DFT results

According to PBEsol, L11 CuPt (+4.5% [0001] uniaxial strain) has a lowest optical phonon at the zone centre (negative if imaginary) of 95.93 cm⁻¹, a resistivity from phonons at 300 K (in the basal plane) of 3.307 μΩ cm, a resistivity from phonons at 300 K (along c) of 4.614 μΩ cm, an electron-phonon coupling constant λ of 0.168 and an electrons' mean free path at 300 K of 23.35 nm.

At the AM05 level, hexagonal close-packed yttrium (+1.5% equibiaxial strain in (0001), other strain components zero) shows a lowest optical phonon at the zone centre (negative if imaginary) of 92.04 cm⁻¹.

According to PBEsol, Al4SbAs3 (I-42m) has a lowest optical phonon at the zone centre (negative if imaginary) of 81.23 cm⁻¹, a mean lattice thermal conductivity at 300 K of 37.08 W/(m K), a lattice thermal conductivity across the c axis at 300 K of 38.64 W/(m K), a lattice thermal conductivity along the c axis at 300 K of 33.95 W/(m K) and a mean lattice thermal conductivity at 300 K with a single isotope of each element of 37.49 W/(m K).

At the rev-vdW-DF2 level, KSnAs (P63mc) shows a lowest optical phonon at the zone centre (negative if imaginary) of 37.66 cm⁻¹.

At the PET-OMat-S (machine-learned potential) level, Pd2Y2SiTe (No. 160) shows a lowest optical phonon at the zone centre (negative if imaginary) of 64.71 cm⁻¹.

At the PBEsol level, Hf2GeSiSe2 (No. 115) shows a lowest optical phonon at the zone centre (negative if imaginary) of 92.45 cm⁻¹.

According to PBE, a sheet of Sb2SeTe2 has a lowest optical phonon at the zone centre (negative if imaginary) of 50.08 cm⁻¹.

At the PBEsol level, AlCuTa2 (No. 123) shows a lowest optical phonon at the zone centre (negative if imaginary) of 93.30 cm⁻¹, a resistivity from phonons at 300 K (in the basal plane) of 21.98 μΩ cm, a resistivity from phonons at 300 K (along c) of 57.13 μΩ cm, an electron-phonon coupling constant λ of 0.516 and an electrons' mean free path at 300 K of 4.517 nm.

At the PBEsol level, gallium arsenide (+3% [001] uniaxial strain) shows a lowest optical phonon at the zone centre (negative if imaginary) of 263.0 cm⁻¹, a mean lattice thermal conductivity at 300 K of 34.71 W/(m K), a lattice thermal conductivity across the c axis at 300 K of 34.07 W/(m K), a lattice thermal conductivity along the c axis at 300 K of 35.98 W/(m K) and a mean lattice thermal conductivity at 300 K with a single isotope of each element of 35.40 W/(m K). As measured, GaAs (F-43m) has a thermal conductivity of 0.45 W/(cm K) (n-type). As measured, unstrained GaAs (F-43m) has a thermal conductivity of 0.46 W/(cm K) (300 K).

According to PBEsol, NaNGeO (No. 160) (remark: doubtful) has a lowest optical phonon at the zone centre (negative if imaginary) of 52.31 cm⁻¹.

At the rev-vdW-DF2 level, L12 TiPd3 (Pm-3m) shows a lowest optical phonon at the zone centre (negative if imaginary) of 136.9 cm⁻¹.

According to PBEsol, orthorhombic indium monosulfide has a lowest optical phonon at the zone centre (negative if imaginary) of 39.18 cm⁻¹.

At the PBEsol level, cubic barium fluoride (No. 225) (+3% [110] uniaxial strain) shows a lowest optical phonon at the zone centre (negative if imaginary) of 165.4 cm⁻¹, a mean lattice thermal conductivity at 300 K of 4.938 W/(m K) and a mean lattice thermal conductivity at 300 K with a single isotope of each element of 4.947 W/(m K). Experimentally, unstrained BaF2 (Fm-3m) has a thermal conductivity of 11.7 W/(m K).

At the PET-OMAD-S (machine-learned potential) level, W2Nb (No. 139) shows a lowest optical phonon at the zone centre (negative if imaginary) of 148.4 cm⁻¹.

According to r2SCAN, NbTi3N4 (No. 221) has a lowest optical phonon at the zone centre (negative if imaginary) of 194.9 cm⁻¹.

According to PET-OMat-S (machine-learned potential), Al2Ti (No. 65) (-2.4% [100] uniaxial strain) has a lowest optical phonon at the zone centre (negative if imaginary) of 207.1 cm⁻¹.

According to r2SCAN, α-ThSi2-type LaSi2 (I41/amd) (on the lattice of SrSi2) has a lowest optical phonon at the zone centre (negative if imaginary) of 97.68 cm⁻¹.

At the MACE-MPA-0 (machine-learned potential) level, NiMoWTi (No. 216) shows a lowest optical phonon at the zone centre (negative if imaginary) of 121.8 cm⁻¹.

According to PBEsol, Sc2GaN3 (Immm) has a lowest optical phonon at the zone centre (negative if imaginary) of 93.79 cm⁻¹.

At the MACE-MPA-0 (machine-learned potential) level, ReW3 (No. 131) shows a lowest optical phonon at the zone centre (negative if imaginary) of 51.18 cm⁻¹.

According to PBEsol, AlBaGeH (No. 156) has a lowest optical phonon at the zone centre (negative if imaginary) of 108.8 cm⁻¹.

At the MACE-MPA-0+D3(BJ) (machine-learned potential) level, Ga2TeSe (No. 156) shows a lowest optical phonon at the zone centre (negative if imaginary) of 14.80 cm⁻¹.

At the MS2 level, Cs2PtC2 (P-3m1) shows a lowest optical phonon at the zone centre (negative if imaginary) of 25.51 cm⁻¹.

At the PBE level, hexagonal cadmium sulfide shows a lowest optical phonon at the zone centre (negative if imaginary) of 43.74 cm⁻¹.

At the SevenNet-l3i5 (machine-learned potential) level, TaMo2C2N (No. 164) shows a lowest optical phonon at the zone centre (negative if imaginary) of -227.7 cm⁻¹.

According to PET-MAD-S 1.6 (machine-learned potential), NbZrCN (No. 156) has a lowest optical phonon at the zone centre (negative if imaginary) of 174.1 cm⁻¹.

According to PET-OMAD-S (machine-learned potential), PtAgW2 (No. 25) has a lowest optical phonon at the zone centre (negative if imaginary) of 56.74 cm⁻¹.

At the PBE level, AlScN2 (No. 115) shows a lowest optical phonon at the zone centre (negative if imaginary) of 269.9 cm⁻¹.

At the LDA level, GaTlPAs (No. 25) (+2% [001] uniaxial strain) shows a lowest optical phonon at the zone centre (negative if imaginary) of 50.62 cm⁻¹.

At the PBEsol level, Li3Cu (Pm-3m) shows a lowest optical phonon at the zone centre (negative if imaginary) of 192.8 cm⁻¹, an electron-phonon coupling constant λ of 0.437 and an electrons' mean free path at 300 K of 8.277 nm.

At the PBEsol level, Ti2Co (No. 225) shows a lowest optical phonon at the zone centre (negative if imaginary) of 243.8 cm⁻¹.

According to PET-MAD-S 1.6 (machine-learned potential), RuZr2C (No. 194) has a lowest optical phonon at the zone centre (negative if imaginary) of 56.81 cm⁻¹.